DFT results

## monoclinic ScWO4F (space group C2/c)
r²SCAN results
total spin moment per formula unit: 0.00 μB

## orthorhombic Cs2ZnSi2P4 (space group C222)
r2SCAN+rVV10 results
total spin moment per formula unit: 0.00 μB

## orthorhombic SrSn3Sb4 (space group Pnma)
r2SCAN+rVV10 results
total spin moment per formula unit: 0.00 μB

## CaSc7In8Te16 (space group C2/m)
r2SCAN+rVV10 results
total spin moment per formula unit: 0.00 μB

## tetragonal ThZnAsN (space group P4/nmm)
HSE results
total spin moment per formula unit: 0.00 μB

## Ti5Co7 (space group P-3m1)
GGA-PBEsol results
remark: other calculations of this phase find no net moment
total spin moment per formula unit: 1.62 μB

## Mg7CuO8 (space group P4/mmm)
r2SCAN+rVV10 results
remark: other calculations of this phase find no net moment
total spin moment per formula unit: 0.98 μB

## hexagonal NaHfW3Si8N16 (space group P-6m2)
r²SCAN results
total spin moment per formula unit: 0.00 μB

## orthorhombic VNbO2Se2 (space group Cmmm)
GGA-PBEsol results
total spin moment per formula unit: 0.00 μB

## monoclinic Ba(SCN)2 (space group C2/c)
r2SCAN+rVV10 results
total spin moment per formula unit: 0.00 μB

## monoclinic CoRhO4 (space group P2/m)
r²SCAN results
total spin moment per formula unit: 1.8 μB

## monoclinic MnPt2Pd6 (space group C2/m)
HISS results
remark: not the ground state
total spin moment per formula unit: 7.63 μB